Calculated properties

With r2SCAN, we obtain for Nb3CuPb (P4/nmm) a conventional cell volume (Z = 2) of 193.7 Å³. With r2SCAN, we obtain for Na$_{3}$TlO$_{2}$ (No. 62) a volume of the conventional unit cell (24 atoms) of 408.0 Å³. Calculations on Cd$_{3}$In$_{3}$As$_{2}$PSe$_{3}$ (No. 25) with r2SCAN yield a volume of the unit cell (12 atoms) of 338.0 Å³. Calculations on KSbCuO3 (Imm2) with PBEsol yield a conventional cell volume (12 atoms) of 164.2 Å³. With MACE-MPA-0 (machine-learned potential), we obtain for Zr2PdIrCu2In2 (P-4m2) a conventional cell volume of 139.7 Å³, a number of atoms in the cell of 8 and a volume per atom of 17.47 Å³. With PBE, we obtain for B19 MoPt a conventional cell volume of 61.48 Å³ and a number of formula units Z of 2. With r2SCAN, we obtain for Rb$_{6}$Tl$_{3}$As$_{2}$P (No. 5) a conventional cell volume (Z = 2) of 945.5 Å³. With PBE, we obtain for ZrO$_{2}$ (No. 29) a volume of the unit cell (Z = 4) of 139.3 Å³. With bond-order (force field), we obtain for ZnTe (F-43m) a conventional cell volume (Z = 4) of 219.1 Å³ and a volume per atom of 27.39 Å³. Calculations on SrNiSi$_{2}$ (No. 63) with r2SCAN yield a unit-cell volume of 292.0 Å³ and a number of atoms in the cell of 16. Calculations on Ga$_{3}$AlP$_{4}$ (No. 25) with GFN1-xTB (tight binding) yield a volume of the conventional unit cell of 177.7 Å³ and a number of formula units Z of 1. With r2SCAN, we obtain for HfZr2TiO8 (P2) a unit cell volume of 162.0 Å³, a number of formula units Z of 1 and a volume per atom of 13.50 Å³. Calculations on KCuH$_{2}$O$_{2}$ (No. 38) with SevenNet-l3i5 (machine-learned potential) yield a cell volume V (12 atoms) of 149.3 Å³. With PBE, we obtain for Lu4CoGe12 (Im-3m) a unit cell volume (34 atoms) of 648.0 Å³. Calculations on Zr$_{3}$Ir (No. 121) with r2SCAN yield a conventional cell volume of 665.3 Å³, a number of formula units Z of 8 and a volume per atom of 20.79 Å³. Calculations on CaC2-II (C2/c) with r2SCAN yield a unit-cell volume of 192.8 Å³ and a number of formula units Z of 4.